Task: estimate the Boltzmann equation in r2SCAN+U result for Li2NiMnTi2O8 in C2/m (remark: without scattering by spins).
Answer: ratio of maximum to minimum directional lattice thermal conductivity at 300 K from the Boltzmann transport equation with r2SCAN+U 1.80, minimum over directions of the lattice thermal conductivity κl at 300 K from Boltzmann transport using r2SCAN with a Hubbard U correction 5.82 W/(m K), Tr(κph)/3 at 300 K from the phonon Boltzmann equation at the r2SCAN+U level 7.81 W/(m K) and κl,avg at T = 300 K and grain size d = 50 nm from r²SCAN+U 4.9 W/(m K)

Task: estimate the Boltzmann equation in r2SCAN+U result for spiroffite-type Co2Te3O8 (remark: without scattering by spins).
Answer: ratio of maximum to minimum directional lattice thermal conductivity at 300 K from the Boltzmann transport equation with r2SCAN+U 1.28, minimum over directions of the lattice thermal conductivity κl at 300 K from Boltzmann transport using r2SCAN with a Hubbard U correction 2.37 W/(m K) and κl,avg at T = 300 K from r²SCAN+U 2.62 W/(m K)